Calculated properties

crystal, space group, case, functional, remark, result
Ag1 Cu1 O5 Pu1, C2/c, -, r2SCAN+U, -, average partial charge on silver by Bader partitioning 0.81 e; average partial charge on copper by Bader partitioning 1.24 e; average partial charge on plutonium by Bader partitioning 2.76 e; average partial charge on oxygen by Bader partitioning -0.96 e
Ba2 Li1 N4 Re1, P2_1/m, "C dopant on a N site (C_N), at (0.38, 0.25, 0.63) on a 2e lattice site", r2SCAN with HSE06 band edges, -, full width at half maximum of the emission band at room temperature for electron capture at charge 0 0.41 eV
Al1 Ga1 Sc4 Zn2, R-3m, -, r2SCAN, -, maximum ρλ over the transport axes 24.4 ×10⁻¹⁶ Ω m²
"amorphous Al2O3–TiO2–SrO (48.1 mol% Al2O3, 28.1 mol% TiO2, 23.7 mol% SrO)", -, -, r2SCAN+rVV10, a learned potential made the glass; this method failed its lab check; its conductivities tend to be low, Allen-Feldman thermal conductivity at room temperature 1.09 W m-1 K-1; thermal diffusivity a (T = 300 K) 0.470 mm²/s